We ran DFT (r2SCAN) on ZrF4 (P21/c) and found that its electron Fröhlich coupling constant is 6.70 and its mean polar LO phonon energy is 67 meV.
When BaReH9 (Cmcm) is calculated with DFT (r2SCAN), the electron Fröhlich coupling constant is 5.29, the e⁻ polaron binding energy is 140 meV, the Frohlich coupling strength for holes is 4.72, the E_bind of the hole polaron is 124 meV and the mean polar LO phonon energy is 24 meV.